Cs<sub>3</sub>PBr<sub>6</sub> in Fm-3m by PBE -> conventional cell volume (Z = 4) 1723 Å³
Mo<sub>4</sub>Cu<sub>3</sub> in Fmmm by PBEsol -> unit-cell volume (28 atoms) 382.7 Å³
Al3Ag in Pm-3m by PBEsol -> conventional cell volume 65.65 Å³, number of formula units Z 1
CaLa<sub>2</sub>ZrO<sub>6</sub> in P2<sub>1</sub>/c by r2SCAN -> volume of the unit cell 291.9 Å³, number of formula units Z 2
PdCu<sub>2</sub>Al<sub>3</sub> in P4/mmm by r2SCAN -> unit cell volume 80.16 Å³, number of atoms in the cell 6
Pd<sub>2</sub>Cd<sub>3</sub>In<sub>2</sub> in Ibam by r2SCAN -> conventional cell volume (Z = 4) 549.4 Å³
Er2V2O7 in Fd-3m by r2SCAN -> cell volume V (88 atoms) 978.6 Å³
Ti<sub>2</sub>TaSiGe<sub>5</sub> in C2 by HSE06 -> volume of the conventional unit cell 277.3 Å³, number of formula units Z 2
Li<sub>2</sub>CdTiO<sub>4</sub> in P2/c by HSEsol -> unit-cell volume 155.8 Å³, number of formula units Z 2
NbSb<sub>2</sub> in C2/m by PET-OMAD-S (machine-learned potential) -> volume of the conventional unit cell 266.2 Å³, number of formula units Z 4
cubic perovskite cesium cadmium fluoride by WC -> unit cell volume 87.09 Å³, number of atoms in the cell 5
Mo<sub>3</sub>WS<sub>4</sub>Se<sub>4</sub> in Pm by rev-vdW-DF2 -> conventional cell volume 230.7 Å³, number of formula units Z 1, volume per atom 19.23 Å³
Zr<sub>4</sub>Rh<sub>2</sub>N in Fd-3m by r2SCAN -> conventional cell volume (112 atoms) 1903 Å³
ZnBeSe<sub>2</sub> in R3m by r2SCAN -> volume of the conventional unit cell (hexagonal axes) 239.5 Å³, number of atoms in the cell 12
trigonal Mg<sub>3</sub>Bi<sub>2</sub> by rev-vdW-DF2 -> unit cell volume (Z = 1) 140.9 Å³, volume per atom 28.17 Å³
GeScSbSe<sub>4</sub> in R3m by vdW-DF-cx -> unit cell volume (hexagonal axes) 516.7 Å³, number of atoms in the cell 21
NbTaMo<sub>4</sub> in Cmmm by HISS -> unit cell volume (12 atoms) 192.9 Å³, volume per atom 16.07 Å³
IrS<sub>2</sub> in P4<sub>2</sub>/mnm by HSE06 -> volume of the conventional unit cell 103.7 Å³, number of atoms in the cell 6, volume per atom 17.29 Å³
Cu<sub>6</sub>S<sub>2</sub>Se in I4/mmm by PET-OMat-S (machine-learned potential) -> conventional cell volume 271.6 Å³, number of formula units Z 2, volume per atom 15.09 Å³
V<sub>2</sub>C in Pnma by OFR2 -> volume of the unit cell 128.6 Å³, number of atoms in the cell 12
C5H9NO2PbS in P21 by r2SCAN+rVV10 -> unit cell volume (Z = 2) 367.5 Å³, volume per atom 9.670 Å³
PtNi3Ge2Si2 in Pm by PBEsol -> cell volume (8 atoms) 106.5 Å³
PtGe in P-6m2 by PBEsol -> volume of the conventional unit cell 72.89 Å³, number of formula units Z 2, volume per atom 18.22 Å³
Hf3NbC2N2 in Pmm2 by PBEsol -> unit cell volume (Z = 1) 92.50 Å³
Tl4TiO4 in I-4 by r2SCAN+rVV10 -> conventional cell volume (Z = 2) 370.6 Å³
Cs<sub>7</sub>V<sub>2</sub>F<sub>11</sub> in I4/mmm by r2SCAN+U -> unit cell volume 862.0 Å³, number of formula units Z 2, volume per atom 21.55 Å³
SnSi7 in R3 by vdW-DF2 -> unit cell volume (hexagonal axes) 520.2 Å³, number of formula units Z 3, volume per atom 21.68 Å³
Nb<sub>3</sub>CSb in Cmcm by r2SCAN -> unit cell volume (20 atoms) 327.8 Å³
LaTiSbO<sub>6</sub> in P312 by r2SCAN -> unit cell volume (Z = 1) 122.7 Å³, volume per atom 13.63 Å³
Na<sub>2</sub>MoBr<sub>6</sub> in R-3 by r2SCAN+rVV10 -> conventional cell volume (hexagonal axes) 766.1 Å³, number of formula units Z 3
GeSi<sub>5</sub> in R32 by PBEsol -> unit cell volume (hexagonal axes) 738.7 Å³, number of formula units Z 6, volume per atom 20.52 Å³
K<sub>2</sub>Na<sub>3</sub>CuSb<sub>2</sub> in R3m by SevenNet-0 (machine-learned potential) -> unit cell volume (hexagonal axes) 727.8 Å³, number of atoms in the cell 24